{"compound": "In4AlPAs4", "space_group": "Cm", "method": "SevenNet-l3i5 (machine-learned potential)", "unit cell volume [Å³]": 553.5, "number of formula units Z": 2}
{"compound": "Pd2Pt2GeSi3", "space_group": "Pm", "method": "PET-OMat-S (machine-learned potential)", "volume of the unit cell (8 atoms) [Å³]": 125.0}
{"compound": "Ta3W2Ni", "space_group": "P4/mmm", "method": "HSE06", "cell volume [Å³]": 96.22, "number of formula units Z": 1}
{"compound": "HfPd8", "space_group": "I4/mmm", "method": "r2SCAN+SOC", "volume of the conventional unit cell [Å³]": 275.8, "number of formula units Z": 2, "volume per atom [Å³]": 15.32}
{"compound": "Nb2WMo", "space_group": "F-43m", "method": "PET-OMAD-S (machine-learned potential)", "unit cell volume (16 atoms) [Å³]": 262.2, "volume per atom [Å³]": 16.39}
{"compound": "Nb5Mn", "space_group": "Cmmm", "method": "r2SCAN+rVV10", "unit cell volume (12 atoms) [Å³]": 199.4}
{"compound": "ThMn2Al2", "space_group": "I4/mmm", "method": "r2SCAN", "unit cell volume (Z = 2) [Å³]": 195.2, "volume per atom [Å³]": 19.52}
{"compound": "Zr5CuAs3", "space_group": "P6_3/mcm", "method": "r2SCAN", "volume of the conventional unit cell (Z = 2) [Å³]": 328.7}
{"compound": "Sc2IrGa6", "space_group": "Cmmm", "method": "r2SCAN", "unit-cell volume [Å³]": 305.8, "number of atoms in the cell": 18, "volume per atom [Å³]": 16.99}
{"compound": "Na4BaBi2", "space_group": "R-3m", "method": "SG4", "conventional cell volume (hexagonal axes, 21 atoms) [Å³]": 681.7}
{"compound": "C16H11BrO", "space_group": "P2_1/c", "method": "HSE06+D3", "unit-cell volume [Å³]": 1230, "number of formula units Z": 4}
{"compound": "Re2PS4I2", "space_group": "P-1", "method": "vdW-DF-cx", "cell volume (36 atoms) [Å³]": 973.8}
{"compound": "K5H4Br", "space_group": "R-3m", "method": "TPSS", "unit cell volume (hexagonal axes, 30 atoms) [Å³]": 781.6}
{"compound": "Hf5Fe4Ge", "space_group": "P4/mmm", "method": "PBEsol", "cell volume V (10 atoms) [Å³]": 156.0, "volume per atom [Å³]": 15.60}
{"compound": "ZrScTi2Ni8Al4", "space_group": "I4/mmm", "method": "PBEsol", "unit cell volume [Å³]": 416.6, "number of formula units Z": 2}
{"compound": "Sc4PSeS2", "space_group": "P2/m", "method": "r2SCAN", "cell volume (8 atoms) [Å³]": 149.2}